- anatase HfO2 (space group I41/amd): DFT (LDA) cell volume V 163.0 Å³, number of formula units Z 4
- cubic TiMo2Al (space group Fm-3m): DFT-r2SCAN volume of the unit cell (16 atoms) 246.4 Å³
- orthorhombic Al4N2PAs (space group Pmm2): MACE-MPA-0 (machine-learned potential) (remark: doubtful: it relaxed to a cell whose proportions differ from the given one's by over 8%) unit cell volume (8 atoms) 121.5 Å³, volume per atom 15.19 Å³
- Sc3Hf2ZrIr6 (space group Cmmm): BEEF-vdW unit cell volume (Z = 2) 418.1 Å³
- cubic K3LiI4 (space group Pm-3m): PET-OMAD-S (machine-learned potential) conventional cell volume 316.5 Å³, number of atoms in the cell 8
- Fe2AlB2 MAB phase: DFT-PBE unit cell volume 91.61 Å³, number of atoms in the cell 10
- monoclinic VP2O7 (space group C2/c): r2SCAN+U unit-cell volume (40 atoms) 484.0 Å³
- Ti3C2 (space group C2/m): DFT-r2SCAN unit cell volume (Z = 4) 242.4 Å³
- rhombohedral LaRhF6 (space group R-3): DFT-r2SCAN unit cell volume (hexagonal axes, Z = 3) 372.0 Å³
- hexagonal FePdS2 (space group P-6m2): BEEF-vdW (remark: doubtful) unit cell volume (4 atoms) 64.72 Å³
- InGaO2 (space group C2/c): DFT-PBEsol volume of the unit cell 265.8 Å³, number of formula units Z 4
- triclinic Sm4Fe3PdO12 (space group P-1): DFT-r2SCAN unit cell volume (40 atoms) 473.2 Å³